Simulation summary

tetragonal Ti5Si4(001) on top of wurtz-stannite AgCd2GaS4(100); r2SCAN+rVV10 with HSE06 band edges (remark: this method failed a lab check: a barrier's change between two metals on one substrate); n-type Schottky barrier height: 0.31 eV; p-type Schottky barrier height: 1.92 eV
C16H18O4 (No. 2); r2SCAN+rVV10; atomic volume: 8 Å^3/atom
Sb3O4F (No. 14); DFT (r2SCAN); first-neighbor distance r(Sb–O): 1.97 Å; first-neighbor distance r(Sb–F): 2.07 Å
Sc2GeS4 (Pnma); HSE06+SOC; intrinsic Seebeck coefficient at 900 K with DOS scattering: 591 μV K⁻¹
C12H25Cl3CuN4 (No. 146); r2SCAN+rVV10; energy above the convex hull: 179 meV per atom; cohesive energy of the solid: 4.17 eV/atom; density: 1.72 g/cm3
CaLu2O4 (Cmcm), electrons; r2SCAN+SOC; maximum power factor per unit relaxation time (PF/τ) at room temperature: 4.3 ×10¹⁰ W/(m K² s); maximum power factor per unit relaxation time (PF/τ) at 600 K: 12 ×10¹⁰ W/(m K² s); maximum power factor per unit relaxation time (PF/τ) at 900 K: 21 ×10¹⁰ W/(m K² s)
PtI3 (platinum triiodide) (No. 150); hybrid DFT (HSE06); calculated bandgap: 0.0 eV
Ga2AlTe3 (No. 12); HSE06+D3; atomic volume: 31 Å^3/atom
Fe4Co8AlSi3 (No. 166); r2SCAN+SOC; magnetocrystalline anisotropy energy per unit volume: -0.0095 MJ/m³; magnetocrystalline energy: -0.0009 meV per magnetic atom; spin magnetization: 1.51 T
Cmcm ScSi(010) on Fm-3m CaF2(110); r2SCAN+rVV10; shortest distance across the interface: 2.21 Å; dipole potential step across the interface: 1.80 eV
Sr5OSe4 (No. 79); r2SCAN+rVV10; rms atomic displacement of strontium per Cartesian direction at 0 K: 0.045 Å; rms atomic displacement of oxygen per Cartesian direction at 0 K: 0.074 Å; rms atomic displacement of selenium per Cartesian direction at 0 K: 0.044 Å
USn (No. 166), +2.4% strain applied along the [0001] axis; DFT (LDA); atomic volume: 22 Å^3/atom
MgAg2Bi (P4/mmm); DFT (r2SCAN); rigidity modulus: 14.0 GPa; E-modulus: 39.2 GPa; Poisson ratio (ν): 0.40; density: 8.75 g/cm3; B: 66.1 GPa; universal anisotropic index: 4.1
YAu4Ag2 (No. 139); DFT (r2SCAN); atomic volume: 19 Å^3/atom
CaGe3S4 (No. 6); r2SCAN+rVV10 (remark: doubtful: this method may have relaxed the cell to another structure than the given one); bulk modulus B0: 45 GPa
SrMgAl (No. 74); DFT (r2SCAN); Sr 4d projected DOS at the Fermi level (states/eV per Sr atom): 0.74; Al 3p projected DOS at the Fermi level (states/eV per Al atom): 0.57
Sr2Pd2ZnGa (No. 72); DFT (r2SCAN); wavelength at the reflectance minimum: 430 nm; minimum reflectance of the dip: 47 %
PtGeSeS2 (No. 12); HSE06+SOC; intrinsic thermopower at 900 K: -447 μV K⁻¹
Hf2Si (dihafnium silicide) (No. 140); DFT (r2SCAN); phonon free energy Fph(50 K): 35 meV per atom; phonon free energy Fph(100 K): 32 meV per atom; phonon free energy Fph(200 K): 15 meV per atom; phonon free energy Fph(298 K): -13 meV per atom; phonon free energy Fph(600 K): -139 meV per atom; phonon free energy Fph(1000 K): -366 meV per atom
ordered Ba1.5Ca0.5Si (No. 72), substitutional La on the Ba site, 4a site (0, 0, 0.25), most favorable growth conditions for the defect; r2SCAN with HSE06 band edges (remark: further charges may be stable); defect formation energy at the valence band maximum (q = +1): -0.29 eV; defect formation energy at the valence band maximum (q = 0): 0.05 eV
PbSnSeS (No. 25), +3% (100) biaxial strain; DFT (PBEsol); lowest optical-branch frequency at the BZ center (negative for an imaginary mode): -107.8 1/cm
cubic lead magnesium tungstate; DFT (r2SCAN); Vzz(Pb): 0.00 ×10²¹ V/m²; Vzz(Mg): 0.00 ×10²¹ V/m²; Vzz(W): 0.00 ×10²¹ V/m²; Vzz(O): -0.50 ×10²¹ V/m²; EFG asymmetry (O): 0.00; O quadrupolar coupling magnitude: 0.311 MHz
Li2CaSi (No. 216); SCAN; hole conductivity effective mass (directional harmonic mean): 0.607 m0
Sc2CoZn3 (No. 166); DFT (r2SCAN) (remark: metallic, and in good metals electrons carry most of the heat); bulk/shear modulus ratio: 1.71; longitudinal sound velocity vL: 5.42 km/s; transverse acoustic velocity: 3.11 km/s; average acoustic velocity: 3.45 km/s; characteristic Debye temperature Θ: 410 K; minimal lattice thermal conductivity (k_min): 1.0 W/m·K